* Zn2P2S6 (space group R-3): r2SCAN+rVV10 principal component of the electric field gradient at the zinc site -1.08 ×10²¹ V/m², EFG asymmetry parameter η at the Zn site 0.00, Zn NQCC (absolute value) 3.20 MHz, highest nuclear quadrupole resonance frequency of zinc 0.959 MHz, principal component of the electric field gradient at the phosphorus site -0.99 ×10²¹ V/m², EFG asymmetry parameter η at the P site 0.00
* Y3NiZn3Ge2 (space group P-62m): r²SCAN principal component of the electric field gradient at the zinc site -4.99 ×10²¹ V/m², EFG asymmetry parameter η at the Zn site 0.27, Zn NQCC (absolute value) 14.7 MHz, highest nuclear quadrupole resonance frequency of zinc 4.35 MHz, principal component of the electric field gradient at the germanium site -10.2 ×10²¹ V/m², EFG asymmetry parameter η at the Ge site 0.00